Calculated properties

r²SCAN run on tetragonal LaPt2B2C (space group I4/mmm) finished: wavelength (dip in reflectance) = 470 nm, reflectance (dip in reflectance) = 37 %
r²SCAN run on orthorhombic Sr2Au3Al (space group Fmmm) finished: wavelength (dip in reflectance) = 620 nm, reflectance (dip in reflectance) = 57 %
r²SCAN run on orthorhombic V5Ru3 (space group Cmmm) finished: wavelength (dip in reflectance) = 610 nm, reflectance (dip in reflectance) = 59 %
r²SCAN+rVV10 run on hexagonal Zr3Se4 (space group P6_3/m) finished: wavelength (dip in reflectance) = 600 nm, reflectance (dip in reflectance) = 26 %